First-principles data

r2SCAN gives a Ti–Sc defect pair (Ti_{Mg}–Sc_{Mg}) in cubic MgO (Fm-3m, no. 225) a lowest energy found relative to the nearest-neighbour configuration for defects 4.21 Å apart in charge state +3 of -0.16 eV.

r2SCAN predicts that a Zn–Te defect pair (Zn_{Ga}–Te_{Sb}) in GaSb-I has a lowest energy found relative to the nearest-neighbour configuration for defects 5.09 Å apart in charge state 0 of 0.23 eV.

r2SCAN predicts that La on Hf's site next to Mg on Hf's site in monoclinic HfO2 (P21/c) has a lowest energy found relative to the nearest-neighbour configuration for defects 4.54 Å apart in charge state -3 of 0.09 eV.

r2SCAN gives a N–C defect pair (N_{O}–C_{O}) in monoclinic ZrO2 (remark: a level of C_O–N_O may be missing) a lowest energy found relative to the nearest-neighbour configuration for defects 3.66 Å apart in charge state -3 of -0.04 eV and a lowest energy found relative to the nearest-neighbour configuration for defects 3.88 Å apart in charge state -3 of -0.08 eV.

r2SCAN predicts that a Be–Be defect pair (Be_{Ga}–Be_{Ga}) in beta-Ga2O3 (C2/m, no. 12) has a lowest energy found relative to the nearest-neighbour configuration for defects 4.34 Å apart in charge state -2 of -0.15 eV.

r2SCAN predicts that a Ga–Ga defect pair (Ga_{Sn}–Ga_{Sn}) in cassiterite (SnO2) has a lowest energy found relative to the nearest-neighbour configuration for defects 4.76 Å apart in charge state -2 of -0.15 eV.

r2SCAN predicts that Sn on Ga's site next to Sn on Ga's site in InGaZnO4 (P2/m) (an ordered alloy) has a lowest energy found relative to the nearest-neighbour configuration for defects 4.51 Å apart in charge state +2 of -0.15 eV and a lowest energy found relative to the nearest-neighbour configuration for defects 4.61 Å apart in charge state +2 of -0.16 eV.

r2SCAN predicts that a Ga–B defect pair (Ga_{Si}–B_{Si}) in zinc-blende SiGe (F-43m, no. 216) (ordered alloy structure) (remark: B_Si–Ga_Si(-2) can rearrange into a lower defect) has a lowest energy found relative to the nearest-neighbour configuration for defects 5.55 Å apart in charge state -2 of -0.07 eV.

r2SCAN gives a Zn–Zn defect pair (Zn_{In}–Zn_{In}) in zinc-blende InP a lowest energy found relative to the nearest-neighbour configuration for defects 5.91 Å apart in charge state -2 of -0.10 eV.

r2SCAN predicts that an Al–Al defect pair (Al_{Zn}–Al_{Zn}) in zinc-blende ZnSe (F-43m, no. 216) has a lowest energy found relative to the nearest-neighbour configuration for defects 5.67 Å apart in charge state +2 of -0.13 eV.

r2SCAN gives a vacancy–S defect pair (V_{Ga}–S_{N}) in wurtzite GaN (remark: S_N–v_Ga can rearrange into a lower defect) a lowest energy found relative to the nearest-neighbour configuration for defects 3.23 Å apart in charge state -2 of 1.61 eV, a lowest energy found relative to the nearest-neighbour configuration for defects 3.73 Å apart in charge state -2 of 1.80 eV, a lowest energy found relative to the nearest-neighbour configuration for defects 3.74 Å apart in charge state -2 of 1.81 eV and a lowest energy found relative to the nearest-neighbour configuration for defects 4.54 Å apart in charge state -2 of 1.83 eV.

r2SCAN gives a Zn–N defect pair (Zn_{Ga}–N_{As}) in zinc-blende GaAs (F-43m, no. 216) a lowest energy found relative to the nearest-neighbour configuration for defects 4.7 Å apart in charge state -1 of 0.27 eV.